First-principles data

We ran GGA-PBEsol on B1 yttrium bismuthide and found that its cell volume is 242.6 Å³ and its number of atoms in the cell is 8.

When SrPd$_{2}$SiP (I4mm) is calculated with SevenNet-0 (machine-learned potential), the cell volume is 183.4 Å³ and the number of atoms in the cell is 10.

When w-BN (P63mc) is calculated with PBE+D3, the cell volume is 23.64 Å³, the number of atoms in the cell is 4 and the volume per atom is 5.910 Å³.

When WSiC$_{2}$ (R3m) is calculated with PET-OMat-S (machine-learned potential), the cell volume (hexagonal axes, Z = 3) is 140.5 Å³.

We ran LDA on B$_{5}$P$_{3}$AsSb (R3m) and found that its cell volume (hexagonal axes, 30 atoms) is 386.7 Å³.

We ran PET-OMAD-S (machine-learned potential) on lanthanum copper oxytelluride (P4/nmm) and found that its cell volume is 156.8 Å³ and its number of formula units Z is 2.

When Mg2PbSe2S (C2/m) is calculated with PBE0+SOC, the cell volume (Z = 2) is 267.2 Å³.

We ran r²SCAN on CaGeN$_{2}$ (I$\bar{4}$2d) and found that its cell volume is 210.2 Å³ and its number of atoms in the cell is 16.

When Mo$_{5}$As$_{2}$P$_{3}$ (P$\bar{6}$m2) is calculated with GGA-PBEsol, the cell volume is 147.7 Å³ and the number of formula units Z is 1.

We ran r²SCAN+rVV10 on chalcopyrite AgAlS2 (I-42d) and found that its cell volume (Z = 4) is 335.4 Å³.

We ran optB88-vdW on MgSn$_{2}$Sb$_{2}$ (Cmc2$_{1}$) and found that its cell volume (20 atoms) is 609.0 Å³ and its volume per atom is 30.45 Å³.

When Tl2PbSiTe4 (I-42m) is calculated with r²SCAN+rVV10, the cell volume (16 atoms) is 529.3 Å³.

When AlB2-type YB2 (P6/mmm) is calculated with r²SCAN, the cell volume (Z = 1) is 36.44 Å³.

When LaY$_{3}$O$_{6}$ (Ia$\bar{3}$) is calculated with r²SCAN, the cell volume is 1260 Å³ and the number of atoms in the cell is 80.

When MgZrHg (P4/nmm) is calculated with BEEF-vdW, the cell volume is 133.9 Å³, the number of formula units Z is 2 and the volume per atom is 22.32 Å³.

We ran r²SCAN+rVV10 on Mg(OH)$_{2}$·3H$_{2}$O (Cc) and found that its cell volume is 396.5 Å³, its number of atoms in the cell is 56 and its volume per atom is 7.080 Å³.